DFT results

rhombohedral Ni3Se2 (space group R32); r2SCAN; vibrational contribution to the entropy at 50 K 10.0 J/(mol K); vibrational contribution to the entropy at 100 K 43.0 J/(mol K); vibrational contribution to the entropy at 200 K 106.0 J/(mol K); vibrational contribution to the entropy at 298 K 150.5 J/(mol K); vibrational contribution to the entropy at 600 K 234.5 J/(mol K); vibrational contribution to the entropy at 1000 K 297.5 J/(mol K)
tetragonal VS (space group I4<sub>1</sub>md), fixed NbS cell; PBEsol+DMFT; γ 12.566 mJ/(mol K²)
As<sub>14</sub>Te<sub>54</sub>S<sub>32</sub> glass (at.%); r2SCAN+rVV10 (remark: a learned potential made the glass); lattice vibrational entropy at 300 K 5.24 k_B per atom; ZPVE 25.6 meV per atom
monoclinic Ba<sub>8</sub>AgZn<sub>2</sub> (space group C2/m); r2SCAN; ΔE<sub>hull</sub> 50 meV per atom; cohesive energy E<sub>c</sub> 2.09 eV/atom; electronic density of states at the Fermi level N(E<sub>F</sub>) 1.04 per eV per atom; bare electronic specific heat coefficient γ 26.8 mJ/(mol K²); ρ 4.49 g/cm3
monoclinic C<sub>12</sub>H<sub>2</sub>AgCl<sub>2</sub>N<sub>4</sub> (space group P2/c); r2SCAN+rVV10; ΔE<sub>hull</sub> 454 meV per atom; cohesive energy E<sub>c</sub> 5.55 eV/atom; electronic density of states at the Fermi level N(E<sub>F</sub>) 0.09 per eV per atom; bare electronic specific heat coefficient γ 4.6 mJ/(mol K²); ρ 2.41 g/cm3
monoclinic NbSnS<sub>2</sub>Se<sub>2</sub> (space group C2/m); PBEsol+DMFT; γ 7.902 mJ/(mol K²)
cubic Hf<sub>2</sub>Mn (space group Fd-3m); r2SCAN; ΔE<sub>hull</sub> 37 meV per atom; cohesive energy E<sub>c</sub> 5.38 eV/atom; electronic density of states at the Fermi level N(E<sub>F</sub>) 0.71 per eV per atom; bare electronic specific heat coefficient γ 4.98 mJ/(mol K²); ρ 11.91 g/cm3; formation energy E<sub>f</sub> calculated with spin–orbit coupling (SOC) -0.064 eV/atom
orthorhombic GaAl<sub>2</sub>P<sub>2</sub>N (space group Imm2); PBEsol; lowest zone-centre optic mode frequency (negative when imaginary) 105.1 cm^-1; average linear thermal expansion coefficient at 300 K 3.887 10⁻⁶/K; average Grüneisen parameter at 300 K 0.622; Cp (300 K) 121.02 J/(mol K); entropy S at T = 298.15 K 125.34 J/(mol K)
cubic TiCo<sub>4</sub>Ni (space group F-43m); PBEsol+DMFT; γ 80.28 mJ/(mol K²)
tetragonal Sc<sub>2</sub>Ni<sub>9</sub>Ga (space group P4/mmm); PBEsol+DMFT; γ 52.01 mJ/(mol K²)
monoclinic PdGeSeS<sub>2</sub> (space group C2/m); r2SCAN+rVV10; vibrational contribution to the entropy at 50 K 18.0 J/(mol K); vibrational contribution to the entropy at 100 K 51.5 J/(mol K); vibrational contribution to the entropy at 200 K 110.0 J/(mol K); vibrational contribution to the entropy at 298 K 152.5 J/(mol K); vibrational contribution to the entropy at 600 K 235.0 J/(mol K); vibrational contribution to the entropy at 1000 K 297.5 J/(mol K)
hexagonal Sc<sub>6</sub>IrGe<sub>2</sub> (space group P-62m); r2SCAN; ΔE<sub>hull</sub> 53 meV per atom; cohesive energy E<sub>c</sub> 5.14 eV/atom; electronic density of states at the Fermi level N(E<sub>F</sub>) 0.66 per eV per atom; bare electronic specific heat coefficient γ 14.04 mJ/(mol K²); ρ 5.46 g/cm3; formation energy E<sub>f</sub> calculated with spin–orbit coupling (SOC) -0.800 eV/atom
tetragonal La<sub>2</sub>Ni<sub>3</sub>PdGa<sub>4</sub> (space group P-4m2); r2SCAN; ΔE<sub>hull</sub> 20 meV per atom; cohesive energy E<sub>c</sub> 4.36 eV/atom; electronic density of states at the Fermi level N(E<sub>F</sub>) 0.75 per eV per atom; bare electronic specific heat coefficient γ 17.6 mJ/(mol K²); ρ 7.80 g/cm3
K4NaF6 (space group R-3c); r2SCAN; ΔE<sub>hull</sub> 49 meV per atom; cohesive energy E<sub>c</sub> 3.53 eV/atom; electronic density of states at the Fermi level N(E<sub>F</sub>) 0.93 per eV per atom; bare electronic specific heat coefficient γ 24.0 mJ/(mol K²); ρ 2.62 g/cm3
hexagonal AuGe (space group P6<sub>3</sub>/mmc); r2SCAN; ΔE<sub>hull</sub> 116 meV per atom; cohesive energy E<sub>c</sub> 3.54 eV/atom; electronic density of states at the Fermi level N(E<sub>F</sub>) 0.32 per eV per atom; bare electronic specific heat coefficient γ 1.52 mJ/(mol K²); ρ 11.4 g/cm3; formation energy E<sub>f</sub> calculated with spin–orbit coupling (SOC) 0.101 eV/atom
orthorhombic VO (space group Pmmn); r2SCAN, quasi-harmonic to first order, at constant pressure, with the electrons' part, if any; C<sub>p</sub>(300 K) from r2SCAN 39.8 J/(mol K); vs measured: VO (Fm-3m): heat capacity = 45.45 J/(mol K) (298 K)
tetragonal Ag<sub>4</sub>SbSe<sub>5</sub> (space group I4/m); r2SCAN; ΔE<sub>hull</sub> 27 meV per atom; cohesive energy E<sub>c</sub> 2.80 eV/atom; electronic density of states at the Fermi level N(E<sub>F</sub>) 0.49 per eV per atom; bare electronic specific heat coefficient γ 11.4 mJ/(mol K²); ρ 7.24 g/cm3; formation energy E<sub>f</sub> calculated with spin–orbit coupling (SOC) -0.133 eV/atom
Al<sub>2</sub>O<sub>3</sub>–La<sub>2</sub>O<sub>3</sub>–Ta<sub>2</sub>O<sub>5</sub> glass (51 mol% Al<sub>2</sub>O<sub>3</sub>, 33 mol% La<sub>2</sub>O<sub>3</sub>, 16 mol% Ta<sub>2</sub>O<sub>5</sub>); r2SCAN+rVV10 (remark: a learned potential made the glass); lattice vibrational entropy at 300 K 2.27 k_B per atom; ZPVE 74.4 meV per atom
tetragonal SmPdSb<sub>2</sub> (space group P4/nmm); first-order quasi-harmonic phonons in HSE06 (with r2SCAN's k-mesh correction); coefficient of linear thermal expansion α<sub>L</sub> at 300 K, averaged over directions (HSE06 hybrid functional) 13.51 10⁻⁶/K; linear expansion coefficient α averaged over 300–1000 K with the HSE06 hybrid functional 13.6 10⁻⁶/K; HSE06-calculated mean Grüneisen constant at 300 K 1.74; isochoric temperature derivative of pressure at 300 K from the HSE06 hybrid functional 2.96 MPa/K; Reuss bound on the bulk modulus at 300 K calculated with the HSE06 hybrid functional 70.4 GPa; HSE06 isobaric heat capacity at 300 K 100.8 J/(mol K)
YRh4Ge2 (space group P42/mnm), (001) surface, 3.8 Å film; PBEsol+DMFT; γ 10.395 mJ/(mol K²)
TaAl3 (space group Pm-3m); r2SCAN; lowest zone-centre optic mode frequency (negative when imaginary) 205.8 cm^-1; average linear thermal expansion coefficient at 300 K 10.48 10⁻⁶/K; average Grüneisen parameter at 300 K 1.809; Cp (300 K) 91.72 J/(mol K); entropy S at T = 298.15 K 105.56 J/(mol K); vs measured: TaAl3 (I4/mmm): linear thermal expansion coefficient = 11.7 10⁻⁶/K
monoclinic Ba<sub>5</sub>Al<sub>2</sub>Si<sub>7</sub> (space group C2/m); r2SCAN; ΔE<sub>hull</sub> 0.0 meV per atom; cohesive energy E<sub>c</sub> 4.05 eV/atom; electronic density of states at the Fermi level N(E<sub>F</sub>) 0.35 per eV per atom; bare electronic specific heat coefficient γ 11.5 mJ/(mol K²); ρ 3.95 g/cm3
RhPdAg4 (space group Pmmm); PBEsol+DMFT; γ 13.008 mJ/(mol K²)
hexagonal Sc<sub>5</sub>Si<sub>3</sub> (space group P6<sub>3</sub>/mcm); r2SCAN; C<sub>V</sub>,m at 50 K 28.0 J/(mol K); C<sub>V</sub>,m at 100 K 96.0 J/(mol K); C<sub>V</sub>,m at 200 K 160.8 J/(mol K); C<sub>V</sub>,m at 298 K 180.0 J/(mol K); C<sub>V</sub>,m at 600 K 194.4 J/(mol K); C<sub>V</sub>,m at 1000 K 197.6 J/(mol K)
tetragonal Ba<sub>2</sub>Sr<sub>4</sub>Sb<sub>3</sub>F<sub>2</sub> (space group I4/mmm); r2SCAN+rVV10; ΔE<sub>hull</sub> 47 meV per atom; cohesive energy E<sub>c</sub> 4.06 eV/atom; electronic density of states at the Fermi level N(E<sub>F</sub>) 0.58 per eV per atom; bare electronic specific heat coefficient γ 15.1 mJ/(mol K²); ρ 4.89 g/cm3; formation energy E<sub>f</sub> calculated with spin–orbit coupling (SOC) -2.022 eV/atom
TiMoAs (space group P-62m); r2SCAN; ΔE<sub>hull</sub> 39 meV per atom; cohesive energy E<sub>c</sub> 5.06 eV/atom; electronic density of states at the Fermi level N(E<sub>F</sub>) 0.35 per eV per atom; bare electronic specific heat coefficient γ 2.49 mJ/(mol K²); ρ 7.82 g/cm3
tetragonal RuPd<sub>2</sub>Pt<sub>9</sub> (space group P4/mmm); r2SCAN; ΔE<sub>hull</sub> 9 meV per atom; cohesive energy E<sub>c</sub> 5.49 eV/atom; electronic density of states at the Fermi level N(E<sub>F</sub>) 1.45 per eV per atom; bare electronic specific heat coefficient γ 41.0 mJ/(mol K²); ρ 18.95 g/cm3; formation energy E<sub>f</sub> calculated with spin–orbit coupling (SOC) -0.017 eV/atom
rutile VO2 (space group P42/mnm), +1.5% shear strain between [110] and [001]; PBEsol+DMFT; γ 20.922 mJ/(mol K²)
Ba3ZrSn2O9 (space group P-3m1); r2SCAN; vibrational contribution to the entropy at 50 K 26 J/(mol K); vibrational contribution to the entropy at 100 K 99 J/(mol K); vibrational contribution to the entropy at 200 K 244 J/(mol K); vibrational contribution to the entropy at 298 K 358 J/(mol K); vibrational contribution to the entropy at 600 K 592 J/(mol K); vibrational contribution to the entropy at 1000 K 777 J/(mol K)
rhombohedral Ti<sub>4</sub>Pt (space group R-3m); PBEsol+DMFT; γ 19.110 mJ/(mol K²)
tetragonal Nb<sub>4</sub>SiBi<sub>2</sub> (space group I4/mcm); r2SCAN; ΔE<sub>hull</sub> 0.0 meV per atom; cohesive energy E<sub>c</sub> 5.31 eV/atom; electronic density of states at the Fermi level N(E<sub>F</sub>) 0.60 per eV per atom; bare electronic specific heat coefficient γ 9.94 mJ/(mol K²); ρ 9.70 g/cm3; formation energy E<sub>f</sub> calculated with spin–orbit coupling (SOC) -0.293 eV/atom
rhombohedral Na<sub>6</sub>IF<sub>12</sub> (space group R-3); r2SCAN; ΔE<sub>hull</sub> 108 meV per atom; cohesive energy E<sub>c</sub> 3.28 eV/atom; electronic density of states at the Fermi level N(E<sub>F</sub>) 0.28 per eV per atom; bare electronic specific heat coefficient γ 12.3 mJ/(mol K²); ρ 2.92 g/cm3; formation energy E<sub>f</sub> calculated with spin–orbit coupling (SOC) -2.318 eV/atom